Crystal  Symmetry  Case  Theory  Remark  Result
M-YTaO4  No. 15  native Y interstitial  r²SCAN with HSE06 band edges  -  number of unpaired electrons (q = +3) 0.00; number of unpaired electrons (q = +2) 1; number of unpaired electrons (q = +1) 0.00; number of unpaired electrons (q = 0) 1; number of unpaired electrons (q = -2) 1
SrCu2O4  No. 88  Cu vacancy  r²SCAN with HSE06 band edges  further charges may be stable  number of unpaired electrons (q = +2) 1; number of unpaired electrons (q = +1) 0.00; number of unpaired electrons (q = -1) 0.00